Simulation summary

r2SCAN+rVV10 gives Sr2SeBr2 in P-3m1, #164 a volume of the conventional unit cell of 168.4 Å³ and a number of formula units Z of 1. r2SCAN meta-GGA predicts that LiHfPdAl in F-43m has a volume of the conventional unit cell of 248.4 Å³, a number of formula units Z of 4 and a volume per atom of 15.52 Å³. r2SCAN meta-GGA gives CsZrCl3 in P-6m2, #187 a volume of the conventional unit cell (10 atoms) of 295.5 Å³. SevenNet-0 (machine-learned potential) gives β-brass (CuZn) in Pm-3m, #221 a volume of the conventional unit cell of 25.96 Å³, a number of formula units Z of 1 and a volume per atom of 12.98 Å³. HSE06+D3(BJ) gives W3S5Te in Cm, #8 a volume of the conventional unit cell (Z = 2) of 322.8 Å³. r2SCANh predicts that CaMnO3 in Pnma has a volume of the conventional unit cell (20 atoms) of 203.2 Å³ and a volume per atom of 10.16 Å³. SevenNet-0 (machine-learned potential) predicts that CoFe in Pm-3m, #221 has a volume of the conventional unit cell (Z = 1) of 23.05 Å³ and a volume per atom of 11.53 Å³. r2SCAN meta-GGA predicts that Sc2WO5 in P2_1/c, #14 has a volume of the conventional unit cell (64 atoms) of 728.3 Å³. r2SCAN+rVV10 predicts that Co2Ni5 in C2/c, #15 has a volume of the conventional unit cell of 292.9 Å³, a number of atoms in the cell of 28 and a volume per atom of 10.46 Å³. DFT (PBEsol) predicts that Zn2SSe in Cm, #8 has a volume of the conventional unit cell of 331.6 Å³ and a number of formula units Z of 4. DFT-LDA predicts that Mo4AuC2As in P-6m2 has a volume of the conventional unit cell (8 atoms) of 105.1 Å³. MACE-MPA-0 (machine-learned potential) predicts that Bi2Ge2O7 in C2/m, #12 has a volume of the conventional unit cell of 340.4 Å³ and a number of formula units Z of 2.